Simulation summary

At the optB88-vdW level, HgTe (space group F-43m) shows a unit-cell volume (Z = 4) of 280.7 Å³.

At the CHGNet 0.3.0 (machine-learned potential) level, zirconium orthosilicate (space group Cmmm) shows a unit-cell volume (12 atoms) of 126.5 Å³.

According to PET-OMat-S (machine-learned potential), Hf₃MoC₂Si₂ (space group P3m1) has a unit-cell volume (Z = 1) of 118.6 Å³ and a volume per atom of 14.82 Å³.

At the DFT-r2SCAN level, InRuIrSn (space group Imm2) shows a unit-cell volume of 133.1 Å³, a number of atoms in the cell of 8 and a volume per atom of 16.64 Å³.

At the DFT-r2SCAN level, Zr₄GeSb₇ (space group Pm) shows a unit-cell volume (Z = 1) of 282.0 Å³.

At the DFT-r2SCAN level, AgCuFe₂Se₄ (space group I4̄) shows a unit-cell volume (Z = 2) of 360.0 Å³ and a volume per atom of 22.50 Å³.

At the PET-MAD-S 1.6 (machine-learned potential) level, Sc₆In₄AlGa (space group I4/mmm) shows a unit-cell volume (24 atoms) of 507.7 Å³.

At the r2SCAN+rVV10 level, Li₅In₂SbTe₂S₆ (space group P2) shows a unit-cell volume (16 atoms) of 387.2 Å³.

According to DFT-r2SCAN, LiOsPt2 (space group P-6m2) has a unit-cell volume of 57.12 Å³ and a number of atoms in the cell of 4.

According to GFN1-xTB (tight binding), Ga2Al2PAs3 (space group Amm2) has a unit-cell volume of 359.6 Å³ and a number of formula units Z of 2.

At the DFT-r2SCAN level, Sr₂Ca₂SiGe₃N₄ (space group Pm) shows a unit-cell volume of 203.9 Å³ and a number of formula units Z of 1.

At the SevenNet-0 (machine-learned potential) level, Zr₃VRu₄ (space group Im3̄m) shows a unit-cell volume (Z = 2) of 268.5 Å³.

According to LAK, Ga₃PAs₂ (space group I4̄m2) has a unit-cell volume of 274.9 Å³ and a number of atoms in the cell of 12.

According to r2SCAN+D3(BJ), Lu2O2Se (space group P-3m1) has a unit-cell volume (5 atoms) of 78.60 Å³ and a volume per atom of 15.72 Å³.

At the DFT-PBE level, ScBiFe2O6 (space group R3) shows a unit-cell volume (hexagonal axes, Z = 3) of 357.7 Å³.

At the HISS level, SnSi3 (space group Pmm2) shows a unit-cell volume of 184.1 Å³ and a number of formula units Z of 2.

According to DFT-PBEsol, RuSi2 (space group P6/mmm) has a unit-cell volume of 39.35 Å³ and a number of formula units Z of 1.

According to DFT-PBEsol, MgZn2Te3 (space group P3m1) has a unit-cell volume of 177.8 Å³, a number of formula units Z of 1 and a volume per atom of 29.63 Å³.

At the SevenNet-0 (machine-learned potential) level, NbPdSi (space group P6₃/mmc) shows a unit-cell volume (6 atoms) of 91.65 Å³ and a volume per atom of 15.28 Å³.

At the EAM (force field) level, AuAg (space group Pmmn) shows a unit-cell volume of 67.44 Å³ and a number of formula units Z of 2.

At the r2SCAN+U level, Ag₂Ni₃F₈ (space group C2/m) shows a unit-cell volume of 353.1 Å³ and a number of formula units Z of 2.

At the DFT-r2SCAN level, gallium monosulfide (space group Pnnm) shows a unit-cell volume of 181.0 Å³ and a number of atoms in the cell of 8.

At the DFT-HSE06 level, Ge2SiC (space group R3m) shows a unit-cell volume (hexagonal axes) of 197.8 Å³, a number of formula units Z of 3 and a volume per atom of 16.49 Å³.

According to DFT-r2SCAN, LuOF (space group R-3m) has a unit-cell volume (hexagonal axes, Z = 6) of 222.8 Å³ and a volume per atom of 12.38 Å³.